MgS₂ (magnesium sulfide) [No. 58] was studied in HSE06, where its volume of the unit cell (6 atoms) equals 115.8 Å³.
Pb4Sn2NbAsO13 [C2] was studied in r2SCANh, where its volume of the unit cell (Z = 4) equals 1142 Å³ and its volume per atom equals 13.59 Å³.
CsLi₂Cl₂I [No. 11] was studied in MACE-MPA-0 (machine-learned potential), where its volume of the unit cell equals 402.3 Å³, its number of atoms in the cell equals 12 and its volume per atom equals 33.52 Å³.
FeB₂ (iron boride) [No. 191] was studied in r²SCAN, where its volume of the unit cell (3 atoms) equals 22.53 Å³ and its volume per atom equals 7.510 Å³.
Si3Ge5 [Cm] was studied in PBE, where its volume of the unit cell equals 357.5 Å³ and its number of formula units Z equals 2.
Hg₃Zn₂SeTe₄ [No. 8] was studied in PBEsol, where its volume of the unit cell equals 630.6 Å³, its number of formula units Z equals 2 and its volume per atom equals 31.53 Å³.
Within HSE06+D3, PbMgGa2O4(OH)4 [P-1] is found to have a volume of the unit cell (32 atoms) of 283.5 Å³ and a volume per atom of 8.860 Å³.
Within MACE-MPA-0+D3(BJ) (machine-learned potential), MgSn₂O₅ (magnesium tin oxide) [No. 63] is found to have a volume of the unit cell (Z = 4) of 420.9 Å³ and a volume per atom of 13.15 Å³.
Within r2SCAN+rVV10, GeMoSe₅ [No. 71] is found to have a volume of the unit cell of 808.9 Å³, a number of atoms in the cell of 28 and a volume per atom of 28.89 Å³.
Within PBE, La₂PoI₂ [No. 164] is found to have a volume of the unit cell of 218.5 Å³ and a number of formula units Z of 1.
Within PBE+D4, Hg₄Te₃Se [No. 215] is found to have a volume of the unit cell of 273.2 Å³ and a number of formula units Z of 1.
Bi₂Se₃ (bismuth selenide) [No. 70] was studied in r2SCAN+rVV10, where its volume of the unit cell (80 atoms) equals 2458 Å³.
KRb2CuO2 [I4/mmm] was studied in SOGGA, where its volume of the unit cell equals 278.5 Å³ and its number of atoms in the cell equals 12.
the Co-Fe-Cu compound CoFe₂Cu₂ [No. 10] was studied in HSE06, where its volume of the unit cell equals 124.0 Å³ and its number of atoms in the cell equals 10.
Within PET-MAD-S 1.6 (machine-learned potential), MgHg₄STeSe₃ [No. 6] is found to have a volume of the unit cell of 590.3 Å³ and a number of atoms in the cell of 20.
the Fe-Co compound Fe₅Co [No. 2] was studied in r²SCAN, where its volume of the unit cell (6 atoms) equals 69.31 Å³.
La2Pt3CuSn4 [P-4m2] was studied in r²SCAN, where its volume of the unit cell (10 atoms) equals 224.7 Å³ and its volume per atom equals 22.47 Å³.
ZrNi5B2 [Immm] was studied in PET-OMat-S (machine-learned potential), where its volume of the unit cell equals 170.5 Å³ and its number of atoms in the cell equals 16.
Within r²SCAN, V4Os [R-3m] is found to have a volume of the unit cell (hexagonal axes, Z = 3) of 198.6 Å³.
Within PET-OMat-S (machine-learned potential), Rb2NbCl4Br2 [I4/mmm] is found to have a volume of the unit cell of 587.4 Å³ and a number of atoms in the cell of 18.
Within r²SCAN, ScHfZr₂P₄ (scandium hafnium zirconium phosphide) [No. 10] is found to have a volume of the unit cell of 146.9 Å³ and a number of formula units Z of 1.
Within PBEsol, CaInFeF₆ (calcium indium iron fluoride) [No. 149] (remark: doubtful) is found to have a volume of the unit cell of 154.2 Å³ and a number of formula units Z of 1.
Within r²SCAN, CaAs₂ (calcium arsenide) [No. 12] is found to have a volume of the unit cell of 151.1 Å³, a number of formula units Z of 2 and a volume per atom of 25.18 Å³.
Within PBEsol, the La-Ni-Al compound LaNi₂Al₂ [No. 129] is found to have a volume of the unit cell (10 atoms) of 171.8 Å³.
Cs₂MgCrH₆ (cesium magnesium chromium hydride) [No. 164] was studied in PBEsol, where its volume of the unit cell (10 atoms) equals 169.1 Å³.
Na9Ir8O24 [P-1] was studied in r²SCAN, where its volume of the unit cell (41 atoms) equals 502.7 Å³.
RbNaO (rubidium sodium oxide) [No. 129] was studied in revPBE+D3(BJ), where its volume of the unit cell (Z = 2) equals 135.7 Å³ and its volume per atom equals 22.62 Å³.
Mg₅SeS₄ [No. 139] was studied in r2SCAN+rVV10, where its volume of the unit cell equals 361.0 Å³ and its number of formula units Z equals 2.
Sc₄GaSeS₂ [No. 10] was studied in LDA, where its volume of the unit cell (8 atoms) equals 142.8 Å³.
KLiZnTe₂ (potassium lithium zinc telluride) [No. 119] was studied in r²SCAN, where its volume of the unit cell (Z = 2) equals 287.0 Å³.
Within PBE, GeF2 [P41212] is found to have a volume of the unit cell (Z = 4) of 226.6 Å³.
BaSiH₆ [No. 225] was studied in HSE06, where its volume of the unit cell (32 atoms) equals 551.7 Å³.